Crystal	Symmetry	Method	Conventional cell volume [Å³]	Number of atoms in the cell
AuFrBr₃	I4/mmm	r2SCAN+rVV10	676.8	20